compound	symmetry	case	experimental value	functional	remark	result
monoclinic V₃CrO₈	#8	-	-	r²SCAN+U	-	bulk modulus 173 GPa
rhombohedral Mo₂VTiO₆	#146	-	-	DFT-LDA	doubtful	density of electronic states g(E) within roughly 0.2 eV on either side of the Fermi level 0.615 states/eV per atom; spin polarization ratio near the Fermi energy -31.63 %; largest local magnetic moment (spin contribution) 1.012 μ_B
hexagonal CuEuP (10-11)	#194	terminated by a half-occupied layer of Eu, with Cu beneath	-	r2SCAN meta-GGA	-	γ_surf 1.11 J/m2
orthorhombic Al₃P₂As	#44	-	-	DFT (PBEsol)	-	orientationally averaged effective hole mass (harmonic average) 0.348 mₑ; Hill-averaged shear modulus GH 43.81 GPa; Hill-averaged Young's modulus 111.5 GPa; Poisson's ratio (Voigt–Reuss–Hill average) 0.273; empirical-model Hv 6.616 GPa
LiEuPS4	I41/acd	at 300 K	-	r2SCAN meta-GGA	-	lattice thermal conductivity κL 1.2 W/mK; isotopically pure lattice thermal conductivity 1.2 W/mK; lattice thermal conductivity including grain-boundary scattering (100 nm grains) 0.79 W/mK; phonon thermal diffusivity 0.80 mm²/s; volumetric specific heat at constant volume 1.53 MJ/(m³ K); anharmonic linewidth/frequency (heat-capacity-weighted, %) 3.4
cubic MgN₂O₆	#205	-	-	r2SCAN meta-GGA	-	EFG Vzz (Mg) -0.193 ×10²¹ V/m²; asymmetry parameter of the electric field gradient at Mg 0.00; Mg quadrupolar coupling magnitude 0.931 MHz; highest zero-field quadrupole resonance frequency of the Mg nuclei 0.279 MHz; EFG Vzz (N) -0.76 ×10²¹ V/m²; asymmetry parameter of the electric field gradient at N 0.00
monoclinic YTe₂	#12	-	-	r²SCAN+rVV10	-	average volume per atom 29.9 A^3/atom
monoclinic ZnAgPO₄	#4	lithium incorporated on the zinc sublattice (LiZn), Wyck. 2a, frac. coords. 0.48 0.69 0.17	-	r²SCAN with HSE06 band edges	further charges may be stable	E(0/-) - E_VBM 1.73 eV; E_CBM - E(0/-) 2.17 eV
hexagonal Sn₃Ni₂	#194	-	-	r2SCAN meta-GGA	-	absorptive part of the interband relative permittivity at 0.5 eV 50; absorptive part of the interband relative permittivity at 0.75 eV 30; absorptive part of the interband relative permittivity at 1 eV 24; absorptive part of the interband relative permittivity at 1.25 eV 21; absorptive part of the interband relative permittivity at 1.5 eV 25; absorptive part of the interband relative permittivity at 2 eV 30
tetragonal Hf₃C₂N	#139	-	-	DFT (PBEsol)	-	bulk resistivity at room temperature 12.2 μΩ-cm
NbP2	C2/m	-	-	r²SCAN + spin-orbit coupling	The undoped crystal's own electrons and holes change the coefficient by 10 μV/K or more up to 10²⁰ per cm³ at 300 K, up to 10²¹ at 600 K and up to 10²¹ at 900 K, and the second set's often at heavier doping and lower temperature too. Those values, of which some even have their sign reversed, hang on the overlap, and on giving electrons and holes the same relaxation time. r2SCAN can close a real gap. HSE06 gives these bands no gap	S_undoped(300 K) with DOS scattering -37 uV/K; S_undoped(600 K) with DOS scattering -36 uV/K; S_undoped(900 K) with DOS scattering -30 uV/K
amorphous Ge15Te46Se39	-	-	-	r²SCAN+rVV10	a learned potential made the glass	density ρ 4.97 g cm⁻³
KCoBr3	P63/mmc	spins alternating (0001) planes	-	DFT (PBEsol)	-	average volume per atom 26.6 A^3/atom
trigonal CsNO₂	#152	interstitial hydrogen atom (Hᵢ)	-	r²SCAN with HSE06 band edges	-	zero-phonon energy for electron capture at a centre of charge +1 2.20 eV; structural relaxation energy after a defect of charge +1 captures an electron 1.27 eV; classical electron capture barrier for charge state +1 0.17 eV
monoclinic Cs₅H₂F₃	#12	-	-	r²SCAN+rVV10	-	hole mass along the b-axis 2.2 mₑ; mh* (14° from c*) 16 mₑ; mh at 14° to [100] 37 mₑ
tetragonal Fe₂BaSi₂	#139	-	-	r2SCAN meta-GGA	-	net magnetic moment μ 0.00 μB per atom
orthorhombic AlHg₂RbTe₄	#23	-	-	r2SCAN meta-GGA	-	electron effective mass 0.24 mₑ
wurtzite ZnO	P63mc	Si on Zn's site next to a vacancy of O	-	HSE06 hybrid DFT	Si_Zn–v_O(+4) may not be converged	complex binding energy ((Si_Zn–Va_O)⁴⁺ from Si_Zn²⁺ + Va_O²⁺, energy released on pairing) -1.64 eV
trigonal Mo₂TeSe₂S	#156	holes	-	HSE06 + spin-orbit coupling	-	Seebeck coefficient (1e+18 cm⁻³ doping, 900 K) 8 uV/K; Seebeck coefficient (1e+19 cm⁻³ doping, 900 K) 9 uV/K; Seebeck coefficient (1e+20 cm⁻³ doping, 900 K) 17 uV/K; Seebeck coefficient (1e+21 cm⁻³ doping, 900 K) 37 uV/K
YCuS₂(100)/MgSe₂(100)	-	-	-	r²SCAN+rVV10	-	interfacial work of separation 0.52 J/m2; minimum atom–atom distance between film and substrate 2.62 Å; interface dipole Δ 0.12 eV
cubic Co₂MgS₄	#227	temperature: 300	-	HSE06 hybrid DFT	-	HSE06 BTE lattice thermal conductivity κL in the best-conducting direction at 300 K 25.93 W/mK; average lattice thermal conductivity without isotope scattering at 300 K from the Boltzmann transport equation using HSE06 26.40 W/mK; relative contribution of four-phonon processes to the scattering of heat-carrying modes at 300 K, from the Boltzmann transport equation with HSE06 3.0 %; Λ50 at 300 K (phonon BTE, HSE06) 133.0 nm; κ_lat (a axis, 300 K, HSE06 BTE) 25.93 W/mK; κL along b at 300 K (BTE, HSE06) 25.93 W/mK
MgCuP	P63mc	-	-	r2SCAN meta-GGA	-	convex hull distance ΔE_hull 48 meV/atom; cohesive energy 3.46 eV atom⁻¹; density ρ 4.43 g cm⁻³
monoclinic Ir₂Ca₂Si₂C	#12	-	-	r2SCAN meta-GGA	-	theoretical energy band gap 0.00 eV
monoclinic Sn₅La₄Si₂	#10	-	-	r2SCAN meta-GGA	-	shear modulus μ 34.0 GPa; modulus of elasticity 86.3 GPa; Poisson's ratio ν 0.27; density ρ 6.48 g cm⁻³; inverse volume compressibility 61.7 GPa; universal anisotropic index 0.36
zinc-blende CdS (110)	#216	CdS-terminated, with CdS beneath, from the bulk band edges	CdS (P63mc): surface electron affinity 4.5 eV (approximate value)	r2SCAN meta-GGA	-	surface electron affinity χ 4.72 eV
monoclinic GaAu₄Ge	#10	-	-	r2SCAN meta-GGA	-	minimum Au–Ga interatomic distance 2.65 Å; minimum Au–Ge interatomic distance 2.69 Å
orthorhombic Sn₂PdLa (010)	#63	Sn-terminated, with La beneath	-	r2SCAN meta-GGA	-	work function 4.58 eV
orthorhombic Nb₃Ti₃Sb₂	#25	-	-	r2SCAN meta-GGA	-	normalized volume derivative of the magnetic moment, (V/M)(dM/dV) 7.91; inverse volume compressibility 147 GPa
La4Mg3Ga	R-3m	at 3 GPa	-	DFT-LDA	-	density of electronic states g(E) within roughly 0.2 eV on either side of the Fermi level 0.875 states/eV per atom
orthorhombic RuTiSr₄O₈	#65	-	-	r2SCAN meta-GGA	may be too low, without LO-TO splitting	maximum phonon wavenumber 792 cm^-1
triclinic Na₃BiO(OH)₄·2H₂O	#2	-	-	r²SCAN shifted to the HSE06 gap + spin-orbit coupling	-	long-wavelength limit of the optical refractive index n∞ 1.69; ion-clamped dielectric constant 2.87; refractive index n (λ = 589 nm) 1.73; long-wavelength refractive-index anisotropy 0.066; refractive-index anisotropy at 589 nm 0.079; Vd 31
Mg(TaₓBi₁₋ₓ)₂O₆ (x = 0.107)	#136	random alloy	-	r2SCAN meta-GGA	-	formation energy from the elements -1.57 eV atom⁻¹